{"compound": "titanium niobium oxide Ti15NbO32", "space_group": "P-4m2", "method": "r²SCAN+U", "unit cell volume [Å³]": 555.4, "number of formula units Z": 1}
{"compound": "francium silver bromide Fr4AgBr3", "space_group": "Cmmm", "method": "MS0", "cell volume (16 atoms) [Å³]": 847.2}
{"compound": "SnSiTe3", "space_group": "P-31m", "method": "r²SCAN+rVV10+SOC", "unit cell volume (10 atoms) [Å³]": 314.5}
{"compound": "francium mercury phosphide Fr4HgP2", "space_group": "R-3m", "method": "r²SCAN+SOC", "conventional cell volume (hexagonal axes) [Å³]": 988.3, "number of atoms in the cell": 21}
{"compound": "NbWRu2Co4 intermetallic", "space_group": "P4mm", "method": "PBEsol", "volume of the conventional unit cell (8 atoms) [Å³]": 98.52, "volume per atom [Å³]": 12.32}
{"compound": "MgGeAsP", "space_group": "I212121", "method": "PBEsol", "unit cell volume [Å³]": 371.3, "number of formula units Z": 4}
{"compound": "La7YHf6 intermetallic", "space_group": "Amm2", "method": "HSE06", "volume of the unit cell [Å³]": 850.8, "number of atoms in the cell": 28, "volume per atom [Å³]": 30.39}
{"compound": "ThRhP", "space_group": "P63/mmc", "method": "r²SCAN", "unit cell volume (12 atoms) [Å³]": 236.3}